Q: What does r²SCAN give for La<sub>3</sub>YSn<sub>4</sub> (space group Cm)?
A: The volume of the unit cell (16 atoms) is 498.3 Å³.

Task: estimate the r2SCAN+rVV10 result for (C4H6O2N2)(C4H4O4) (space group P-1).
Answer: volume of the conventional unit cell 224.4 Å³ and number of formula units Z 1

Q: What does r²SCAN give for BaRhGa (space group P4/nmm)?
A: The conventional cell volume (Z = 2) is 164.3 Å³.

Q: What does TPSS give for IrLiIn<sub>2</sub> (space group Fm-3m)?
A: The cell volume is 273.9 Å³ and the number of formula units Z is 4.

Task: estimate the PBE0 result for dithallium telluride (space group C2/c).
Answer: unit cell volume (Z = 44) 4642 Å³

Task: estimate the GGA-PBEsol result for FrScSe<sub>2</sub> (space group P6<sub>3</sub>/mmc).
Answer: unit cell volume 230.0 Å³ and number of atoms in the cell 8

Task: estimate the GGA-PBEsol result for In<sub>3</sub>SbSe<sub>3</sub>Te<sub>3</sub> (space group Cm).
Answer: volume of the unit cell 567.7 Å³, number of formula units Z 2 and volume per atom 28.39 Å³

Task: estimate the MACE-MPA-0 (machine-learned potential) result for ordered Hf<sub>0.5</sub>Zr<sub>0.5</sub>O<sub>2</sub> (space group I4<sub>1</sub>/a).
Answer: cell volume V 277.0 Å³ and number of atoms in the cell 24

Q: What does r²SCAN give for AlZrTaO<sub>6</sub> (space group P4<sub>2</sub>nm)?
A: The volume of the conventional unit cell (Z = 2) is 199.8 Å³.

Q: What does vdW-DF give for CsCl-type AgZn?
A: The volume of the conventional unit cell (Z = 1) is 34.41 Å³.

Task: estimate the r²SCAN result for La<sub>2</sub>CuSn<sub>3</sub> (space group Cm).
Answer: cell volume (12 atoms) 317.5 Å³

Task: estimate the rigid-ion Morse (force field) result for ordered Zr<sub>0.5</sub>Ti<sub>0.5</sub>O<sub>2</sub> (space group Pmc2<sub>1</sub>).
Answer: volume of the unit cell (12 atoms) 227.7 Å³

Q: What does r²SCAN give for B2 TiCu (space group Pm-3m)?
A: The volume of the conventional unit cell is 28.82 Å³, the number of atoms in the cell is 2 and the volume per atom is 14.41 Å³.

Q: What does r²SCAN give for LaGeNO<sub>2</sub> (space group I2<sub>1</sub>2<sub>1</sub>2<sub>1</sub>)?
A: The volume of the conventional unit cell is 232.4 Å³ and the number of formula units Z is 4.

Q: What does r²SCAN give for ordered Sr<sub>0.2</sub>Ca<sub>0.8</sub>O (space group I4/m)?
A: The conventional cell volume (20 atoms) is 289.6 Å³.

Task: estimate the SevenNet-0 (machine-learned potential) result for CdZn<sub>2</sub>Sc<sub>2</sub>O<sub>6</sub> (space group R3m).
Answer: unit-cell volume (hexagonal axes) 439.3 Å³ and number of atoms in the cell 33